First-principles data

According to GGA-PBE, CeW₂CN₂ (space group C2/m) has a net moment per formula unit of 0.00 μB.